Simulation summary

1. zirconium aluminum nitride Zr$_3$Al$_2$N [P4$_1$32], no spin: r2SCAN incompressibility 146 GPa
2. WFeCo2 [P4/mmm]: r2SCAN site-averaged Fe spin moment (incl. induced contributions) 1.95 μB
3. Y-Pd-Zn compound Y$_2$Pd$_2$Zn$_{15}$ [R$\bar{3}$m]: r2SCAN imaginary part of the dielectric constant due to interband transitions at 3 eV 15, imaginary part of the dielectric constant due to interband transitions at 5 eV 6.5
4. Sc5HfZn4 [P4/mmm]: r2SCAN CIELAB lightness L* 74, CIE 1976 a* coordinate 0.00, CIE b* 0.00, chroma in the CIE L*a*b* colour space 0.00
5. Rh$_2$Eu$_3$B$_2$N$_3$ [I4/mmm]: r2SCAN PDOS(E$_F$) of europium 5d orbitals per eV per atom of Eu 0.14, PDOS(E$_F$) of europium 4f orbitals per eV per atom of Eu 2.51, PDOS(E$_F$) of rhodium 4d orbitals per eV per atom of Rh 0.60, PDOS(E$_F$) of boron 2p orbitals per eV per atom of B 0.11, PDOS(E$_F$) of nitrogen 2p orbitals per eV per atom of N 0.17
6. LaCrRuP2 [I-4m2]: r2SCAN PDOS(E$_F$) of lanthanum 5d orbitals per eV per atom of La 0.43, PDOS(E$_F$) of lanthanum 4f orbitals per eV per atom of La 0.077, PDOS(E$_F$) of chromium 3d orbitals per eV per atom of Cr 0.34, PDOS(E$_F$) of ruthenium 4d orbitals per eV per atom of Ru 0.43, PDOS(E$_F$) of phosphorus 3p orbitals per eV per atom of P 0.16
7. calcium silver arsenide CaAg$_4$As$_2$ [R$\bar{3}$m]: r2SCAN CIELAB lightness L* 76, CIE 1976 a* coordinate -2, CIE b* 6, chroma in the CIE L*a*b* colour space 6
8. GeAsTe$_3$ [P2$_1$/m]: r²SCAN+rVV10 Ge-site V$_{zz}$ 1.09 ×10²¹ V/m², Ge quadrupolar asymmetry parameter η$_Q$ 0.70, absolute value of the nuclear quadrupole coupling constant of germanium 5.17 MHz, highest zero-field quadrupole resonance frequency of the Ge nuclei 0.827 MHz, As-site V$_{zz}$ 3.23 ×10²¹ V/m², As quadrupolar asymmetry parameter η$_Q$ 0.47
9. calcium niobium oxide Ca$_2$Nb$_2$O$_7$ [P2$_1$]: r2SCAN (remark: signs depend on the cell's orientation) linear electro-optic coefficient r$_{22}$ 18.0 pm/V, linear electro-optic coefficient r$_{32}$ 5.56 pm/V, linear electro-optic coefficient r$_{61}$ 5.27 pm/V, linear electro-optic coefficient r$_{12}$ 3.88 pm/V, linear electro-optic coefficient r$_{43}$ 1.86 pm/V, linear electro-optic coefficient r$_{41}$ 0.32 pm/V
10. Sc4S [R-3m], neutral S vacancy, S-rich: r2SCAN defect formation enthalpy ΔH$_f$ 4.50 eV
11. strontium tin oxide Sr$_2$SnO$_4$ [Cmce]: r2SCAN electron Fröhlich coupling constant 2.23, polaron binding energy for electrons 123 meV, polaron-renormalized electron effective mass 0.62 m₀, dimensionless Fröhlich hole–phonon coupling constant 6.20, mean LO phonon frequency ω$_{LO}$ 53 meV
12. Mn-Fe-Ga compound MnFe$_2$Ga$_3$ [Cmmm]: r2SCAN elastic constant C$_{44}$ 76.1 GPa, elastic constant C$_{55}$ 78.2 GPa, elastic constant C$_{66}$ 120 GPa
13. rubidium mercury telluride Rb$_2$Hg$_3$Te$_2$ [C2/m]: r²SCAN+rVV10 distance to the convex hull 50 meV per atom, E$_{coh}$ 1.87 eV atom⁻¹, mass per unit volume 7.30 g/cm³, ΔE$_f$ with SOC -0.592 eV atom⁻¹
14. strontium copper arsenide SrCu$_4$As$_2$ [R$\bar{3}$m], (10$\bar{1}$1) facet: r2SCAN vacuum work function 3.78 eV
15. lanthanum aluminum phosphide La$_2$AlP$_3$ [C2/c]: HSE06 computed electronic band gap 1.07 eV
16. ε-TaN [P$\bar{6}$2m], at 600 K: r2SCAN cubic anharmonicity of the forces at classical thermal amplitudes as a percentage of the harmonic term 15, percent of heat-carrying phonon scattering due to four-phonon processes 26, percentage of κ$_{lat}$ carried by phonon coherences 0.00